According to SevenNet-0 (machine-learned potential), Fe6SiGe2 (No. 189) has a cell volume (9 atoms) of 111.4 Å³.
At the DFT-PBE level, Sr2SnHfO6 (No. 225) shows a cell volume of 560.5 Å³ and a number of atoms in the cell of 40.
According to DFT-r2SCAN, α-cristobalite SiO2 (P41212) has a cell volume of 171.8 Å³, a number of formula units Z of 4 and a volume per atom of 14.31 Å³.
According to DFT (LDA), NbIr2Co (P4/mmm) has a cell volume (4 atoms) of 53.82 Å³.
At the DFT-r2SCAN level, cubic cadmium peroxide (No. 205) shows a cell volume of 150.0 Å³ and a number of atoms in the cell of 12.
According to DFT-r2SCAN, UPtGa5 (P4/mmm) (remark: not the ground state) has a cell volume (7 atoms) of 126.4 Å³.
At the MACE-MPA-0 (machine-learned potential) level, CsNa2SbSe4 (No. 121) shows a cell volume of 567.4 Å³, a number of atoms in the cell of 16 and a volume per atom of 35.46 Å³.
According to WC, delta′-dititanium nitride (No. 141) has a cell volume (12 atoms) of 149.2 Å³ and a volume per atom of 12.43 Å³.
According to DFT-r2SCAN, CsTlZrTe3 (P21/c) has a cell volume of 942.7 Å³ and a number of formula units Z of 4.
According to DFT-r2SCAN, hexagonal InGaO3 (No. 194) has a cell volume of 115.4 Å³ and a number of atoms in the cell of 10.
According to DFT-r2SCAN, Zn4Ga9Al11 (No. 65) has a cell volume of 800.2 Å³ and a number of formula units Z of 2.
At the SOGGA level, CoPdNi (No. 44) shows a cell volume (6 atoms) of 70.77 Å³.
According to DFT-r2SCAN, ordered CdTe0.8S0.2 (No. 82) has a cell volume (20 atoms) of 660.4 Å³.
According to DFT-PBEsol, NaLiTa2O6 (Immm) has a cell volume of 446.0 Å³ and a number of atoms in the cell of 40.
At the DFT-r2SCAN level, CaZn3O4 (No. 38) shows a cell volume (16 atoms) of 219.3 Å³ and a volume per atom of 13.70 Å³.
According to DFT-r2SCAN, B2 TiCo (No. 221) has a cell volume (Z = 1) of 26.68 Å³ and a volume per atom of 13.34 Å³.